Task: estimate the r²SCAN result for Ca3Pt2Au in Cmmm, No. 65.
Answer: imaginary part of the interband dielectric function at 3 eV 5.3 and imaginary part of the interband dielectric function at 5 eV 4.3

Task: estimate the r²SCAN result for Nb4Rh5Zn in P4/mmm, No. 123.
Answer: imaginary part of the interband dielectric function at 3 eV 18 and imaginary part of the interband dielectric function at 5 eV 14

Task: estimate the r²SCAN result for Ti2ReOs in Fm-3m, No. 225.
Answer: imaginary part of the interband dielectric function at 0.5 eV 7.2, imaginary part of the interband dielectric function at 0.75 eV 12, imaginary part of the interband dielectric function at 1 eV 26, imaginary part of the interband dielectric function at 1.25 eV 18, imaginary part of the interband dielectric function at 1.5 eV 10 and imaginary part of the interband dielectric function at 2 eV 27

Q: What does r²SCAN give for MgNi2Cu in I4/mmm?
A: The imaginary part of the interband dielectric function at 0.5 eV is 52, the imaginary part of the interband dielectric function at 0.75 eV is 34, the imaginary part of the interband dielectric function at 1 eV is 25, the imaginary part of the interband dielectric function at 1.25 eV is 21, the imaginary part of the interband dielectric function at 1.5 eV is 22 and the imaginary part of the interband dielectric function at 2 eV is 15.

Q: What does r²SCAN give for SrPtAs in P-6m2, No. 187?
A: The imaginary part of the interband dielectric function at 0.5 eV is 0.08, the imaginary part of the interband dielectric function at 0.75 eV is 0.26, the imaginary part of the interband dielectric function at 1 eV is 0.41, the imaginary part of the interband dielectric function at 1.25 eV is 14, the imaginary part of the interband dielectric function at 1.5 eV is 28 and the imaginary part of the interband dielectric function at 2 eV is 5.3.

Q: What does r²SCAN give for Sc3Ni20P6 in Fm-3m, No. 225?
A: The imaginary part of the interband dielectric function at 0.5 eV is 43, the imaginary part of the interband dielectric function at 0.75 eV is 48, the imaginary part of the interband dielectric function at 1 eV is 46, the imaginary part of the interband dielectric function at 1.25 eV is 39, the imaginary part of the interband dielectric function at 1.5 eV is 23 and the imaginary part of the interband dielectric function at 2 eV is 20.

Q: What does r²SCAN give for Sc2RuCu2 in I4/mmm, No. 139?
A: The imaginary part of the interband dielectric function at 3 eV is 14 and the imaginary part of the interband dielectric function at 5 eV is 10.

Q: What does r²SCAN give for IrPd5 in P-6m2, No. 187?
A: The imaginary part of the interband dielectric function at 3 eV is 13 and the imaginary part of the interband dielectric function at 5 eV is 5.2.

Task: estimate the r2SCAN+rVV10 result for InGeTe3 in P2_1/m, No. 11.
Answer: imaginary part of the interband dielectric function at 3 eV 16 and imaginary part of the interband dielectric function at 5 eV 8.7

Task: estimate the r²SCAN result for TiIrCuZn in F-43m.
Answer: imaginary part of the interband dielectric function at 0.5 eV 49, imaginary part of the interband dielectric function at 0.75 eV 31, imaginary part of the interband dielectric function at 1 eV 27, imaginary part of the interband dielectric function at 1.25 eV 10, imaginary part of the interband dielectric function at 1.5 eV 17 and imaginary part of the interband dielectric function at 2 eV 24

Q: What does r²SCAN give for Zr2Rh2Ge in C2/c, No. 15?
A: The imaginary part of the interband dielectric function at 3 eV is 17 and the imaginary part of the interband dielectric function at 5 eV is 11.

Task: estimate the r²SCAN result for SrYAu2Ge2 in P-3m1, No. 164.
Answer: imaginary part of the interband dielectric function at 3 eV 6.1 and imaginary part of the interband dielectric function at 5 eV 7.9

Task: estimate the r²SCAN result for Y2MgRh4As3 in P-4m2, No. 115.
Answer: imaginary part of the interband dielectric function at 0.5 eV 54, imaginary part of the interband dielectric function at 0.75 eV 40, imaginary part of the interband dielectric function at 1 eV 33, imaginary part of the interband dielectric function at 1.25 eV 27, imaginary part of the interband dielectric function at 1.5 eV 18 and imaginary part of the interband dielectric function at 2 eV 14

Task: estimate the r²SCAN result for MnCoRhAl in F-43m, No. 216.
Answer: imaginary part of the interband dielectric function at 3 eV 15 and imaginary part of the interband dielectric function at 5 eV 7.0

Task: estimate the r²SCAN result for LaPdAuSi2 in I-4m2, No. 119.
Answer: imaginary part of the interband dielectric function at 0.5 eV 16, imaginary part of the interband dielectric function at 0.75 eV 24, imaginary part of the interband dielectric function at 1 eV 24, imaginary part of the interband dielectric function at 1.25 eV 17, imaginary part of the interband dielectric function at 1.5 eV 14 and imaginary part of the interband dielectric function at 2 eV 14

Task: estimate the r²SCAN result for La2Ag3Au in Pmm2, No. 25.
Answer: imaginary part of the interband dielectric function at 3 eV 5.1 and imaginary part of the interband dielectric function at 5 eV 6.1

Task: estimate the r²SCAN result for U2Co2In in P4/mbm, No. 127.
Answer: imaginary part of the interband dielectric function at 0.5 eV 93, imaginary part of the interband dielectric function at 0.75 eV 54, imaginary part of the interband dielectric function at 1 eV 39, imaginary part of the interband dielectric function at 1.25 eV 34, imaginary part of the interband dielectric function at 1.5 eV 33 and imaginary part of the interband dielectric function at 2 eV 27

Q: What does r²SCAN give for Zr3Ir2CuZnGa2 in Amm2?
A: The imaginary part of the interband dielectric function at 3 eV is 17 and the imaginary part of the interband dielectric function at 5 eV is 12.

Q: What does r²SCAN give for Au5In6 in C2/m, No. 12?
A: The imaginary part of the interband dielectric function at 0.5 eV is 162, the imaginary part of the interband dielectric function at 0.75 eV is 101, the imaginary part of the interband dielectric function at 1 eV is 53, the imaginary part of the interband dielectric function at 1.25 eV is 38, the imaginary part of the interband dielectric function at 1.5 eV is 27 and the imaginary part of the interband dielectric function at 2 eV is 17.

Q: What does r²SCAN give for LaCr2C2 in Fddd?
A: The imaginary part of the interband dielectric function at 3 eV is 12 and the imaginary part of the interband dielectric function at 5 eV is 9.8.

Q: What does r²SCAN give for ScPd3In2 in P-3m1, No. 164?
A: The imaginary part of the interband dielectric function at 0.5 eV is 83, the imaginary part of the interband dielectric function at 0.75 eV is 36, the imaginary part of the interband dielectric function at 1 eV is 27, the imaginary part of the interband dielectric function at 1.25 eV is 17, the imaginary part of the interband dielectric function at 1.5 eV is 12 and the imaginary part of the interband dielectric function at 2 eV is 9.4.

Task: estimate the r²SCAN result for RhPt2Zn6 in C2/m.
Answer: imaginary part of the interband dielectric function at 3 eV 12 and imaginary part of the interband dielectric function at 5 eV 8.5

Task: estimate the r²SCAN result for YZr3 in P6_3/mmc, No. 194.
Answer: imaginary part of the interband dielectric function at 0.5 eV 68, imaginary part of the interband dielectric function at 0.75 eV 54, imaginary part of the interband dielectric function at 1 eV 45, imaginary part of the interband dielectric function at 1.25 eV 35, imaginary part of the interband dielectric function at 1.5 eV 32 and imaginary part of the interband dielectric function at 2 eV 26

Q: What does r²SCAN give for ZrRhPtIn in F-43m, No. 216?
A: The imaginary part of the interband dielectric function at 3 eV is 19 and the imaginary part of the interband dielectric function at 5 eV is 10.

Q: What does r²SCAN give for Pt4AgZn8 in Pmm2?
A: The imaginary part of the interband dielectric function at 3 eV is 11 and the imaginary part of the interband dielectric function at 5 eV is 6.8.

Q: What does r²SCAN give for Ru2VGe in P4/mmm?
A: The imaginary part of the interband dielectric function at 0.5 eV is 7.4, the imaginary part of the interband dielectric function at 0.75 eV is 13, the imaginary part of the interband dielectric function at 1 eV is 24, the imaginary part of the interband dielectric function at 1.25 eV is 35, the imaginary part of the interband dielectric function at 1.5 eV is 31 and the imaginary part of the interband dielectric function at 2 eV is 32.

Q: What does r²SCAN give for Nb6C3N in R3, No. 146?
A: The imaginary part of the interband dielectric function at 3 eV is 15 and the imaginary part of the interband dielectric function at 5 eV is 11.

Task: estimate the r²SCAN result for La4IrPtAu2 in P2/m, No. 10.
Answer: imaginary part of the interband dielectric function at 0.5 eV 36, imaginary part of the interband dielectric function at 0.75 eV 19, imaginary part of the interband dielectric function at 1 eV 25, imaginary part of the interband dielectric function at 1.25 eV 31, imaginary part of the interband dielectric function at 1.5 eV 35 and imaginary part of the interband dielectric function at 2 eV 13

Q: What does r²SCAN give for YAgZn in C2/m, No. 12?
A: The imaginary part of the interband dielectric function at 3 eV is 6.5 and the imaginary part of the interband dielectric function at 5 eV is 7.0.

Task: estimate the r²SCAN result for PtCu4Au in Immm.
Answer: imaginary part of the interband dielectric function at 3 eV 9.7 and imaginary part of the interband dielectric function at 5 eV 4.5

Q: What does r²SCAN give for Cr2CoNi in Pmmm, No. 47?
A: The imaginary part of the interband dielectric function at 0.5 eV is 76, the imaginary part of the interband dielectric function at 0.75 eV is 54, the imaginary part of the interband dielectric function at 1 eV is 49, the imaginary part of the interband dielectric function at 1.25 eV is 37, the imaginary part of the interband dielectric function at 1.5 eV is 28 and the imaginary part of the interband dielectric function at 2 eV is 33.

Task: estimate the r²SCAN result for Ag5SF5 in C2/m, No. 12.
Answer: imaginary part of the interband dielectric function at 3 eV 0.61 and imaginary part of the interband dielectric function at 5 eV 2.6